compound & symmetry & functional & nearest neighbours (Pb–S) [Å] & nearest neighbours (Pb–Se) [Å] \\
\hline
Pb$_{3}$Se$_{2}$S & Immm & r2SCAN+rVV10 & 2.98 & 3.04 \\